N-type conduction in K2PdH4 (I4/mmm, tetragonal) was studied in r2SCAN with spin–orbit coupling, where its Seebeck coefficient at 300 K (doping 1e+18 per cm³) equals -498 μV/K, its Seebeck coefficient at 300 K (doping 1e+19 per cm³) equals -302 μV/K, its Seebeck coefficient at 300 K (doping 1e+20 per cm³) equals -137 μV/K and its Seebeck coefficient at 300 K (doping 1e+21 per cm³) equals -53 μV/K. Holes in L12 ZrPt3 (Pm-3m) was studied in HSE06 with spin–orbit coupling, where its Seebeck coefficient at 300 K (doping 1e+18 per cm³) equals -7 μV/K, its Seebeck coefficient at 300 K (doping 1e+19 per cm³) equals -6 μV/K, its Seebeck coefficient at 300 K (doping 1e+20 per cm³) equals 5 μV/K and its Seebeck coefficient at 300 K (doping 1e+21 per cm³) equals 3 μV/K. Within HSE06 with spin–orbit coupling, holes in the valence band of Bi2S6O21 (P-1, triclinic) (remark: The holes are so heavy that they may hop rather than move in bands, which the calculation assumes) is found to have a Seebeck coefficient at 300 K (doping 1e+18 per cm³) of 684 μV/K, a Seebeck coefficient at 300 K (doping 1e+19 per cm³) of 486 μV/K, a Seebeck coefficient at 300 K (doping 1e+20 per cm³) of 286 μV/K and a Seebeck coefficient at 300 K (doping 1e+21 per cm³) of 80 μV/K. N-type conduction in Lu3NbO7 (P-1, triclinic) was studied in r2SCAN with spin–orbit coupling, where its Seebeck coefficient at 300 K (doping 1e+18 per cm³) equals -655 μV/K, its Seebeck coefficient at 300 K (doping 1e+19 per cm³) equals -457 μV/K, its Seebeck coefficient at 300 K (doping 1e+20 per cm³) equals -260 μV/K and its Seebeck coefficient at 300 K (doping 1e+21 per cm³) equals -81 μV/K. Within HSE06 with spin–orbit coupling, electrons in Na4P4O12·4H2O (P-1) is found to have a Seebeck coefficient at 300 K (doping 1e+18 per cm³) of -414 μV/K, a Seebeck coefficient at 300 K (doping 1e+19 per cm³) of -222 μV/K and a Seebeck coefficient at 300 K (doping 1e+20 per cm³) of -73 μV/K. Holes in the valence band of cubic perovskite RbPbF3 was studied in r2SCAN with spin–orbit coupling, where its Seebeck coefficient at 300 K (doping 1e+18 per cm³) equals 355 μV/K, its Seebeck coefficient at 300 K (doping 1e+19 per cm³) equals 170 μV/K and its Seebeck coefficient at 300 K (doping 1e+20 per cm³) equals 50 μV/K. Holes in the valence band of Li4Ca2MgSi2N6 (C2/m, monoclinic) was studied in HSE06 with spin–orbit coupling, where its Seebeck coefficient at 300 K (doping 1e+18 per cm³) equals 682 μV/K, its Seebeck coefficient at 300 K (doping 1e+19 per cm³) equals 484 μV/K, its Seebeck coefficient at 300 K (doping 1e+20 per cm³) equals 292 μV/K and its Seebeck coefficient at 300 K (doping 1e+21 per cm³) equals 126 μV/K. Within r2SCAN with spin–orbit coupling, n-type conduction in SrSnSe2 (Cm, monoclinic) (remark: The undoped crystal's own electrons and holes change the coefficient by 10 μV/K or more up to 10¹⁸ per cm³ at 600 K and up to 10¹⁹ at 900 K, and the second set's often at heavier doping and lower temperature too. Those values hang on the gap, and on giving electrons and holes the same relaxation time. r2SCAN usually makes a gap too narrow. HSE06 gives these bands a gap of 0.62 eV) is found to have a Seebeck coefficient at 300 K (doping 1e+18 per cm³) of -366 μV/K, a Seebeck coefficient at 300 K (doping 1e+19 per cm³) of -178 μV/K and a Seebeck coefficient at 300 K (doping 1e+20 per cm³) of -59 μV/K. Within HSE06 with spin–orbit coupling, n-type conduction in ordered Mg0.25Zn0.75S (I-42m, tetragonal) is found to have a Seebeck coefficient at 300 K (doping 1e+18 per cm³) of -300 μV/K, a Seebeck coefficient at 300 K (doping 1e+19 per cm³) of -125 μV/K and a Seebeck coefficient at 300 K (doping 1e+20 per cm³) of -33 μV/K. N-type conduction in Li3BO3 (P21/c, monoclinic) was studied in HSE06 with spin–orbit coupling, where its Seebeck coefficient at 300 K (doping 1e+18 per cm³) equals -453 μV/K, its Seebeck coefficient at 300 K (doping 1e+19 per cm³) equals -259 μV/K and its Seebeck coefficient at 300 K (doping 1e+20 per cm³) equals -96 μV/K. N-type conduction in Li2Nb4O11 (C2/m, monoclinic) was studied in r2SCAN with spin–orbit coupling, where its Seebeck coefficient at 300 K (doping 1e+18 per cm³) equals -608 μV/K, its Seebeck coefficient at 300 K (doping 1e+19 per cm³) equals -410 μV/K, its Seebeck coefficient at 300 K (doping 1e+20 per cm³) equals -212 μV/K and its Seebeck coefficient at 300 K (doping 1e+21 per cm³) equals -46 μV/K. Within r2SCAN with spin–orbit coupling, n-type conduction in YWN3 (P21/m, monoclinic) is found to have a Seebeck coefficient at 300 K (doping 1e+18 per cm³) of -446 μV/K, a Seebeck coefficient at 300 K (doping 1e+19 per cm³) of -253 μV/K, a Seebeck coefficient at 300 K (doping 1e+20 per cm³) of -93 μV/K and a Seebeck coefficient at 300 K (doping 1e+21 per cm³) of -21 μV/K.